{"formula": "rhombohedral Pt4AsTe2", "sg": "No. 160", "xc": "GGA-PBEsol", "resistivity at 300 K of a square wire 8 nm wide, with spin-orbit coupling [μΩ cm]": 31.3}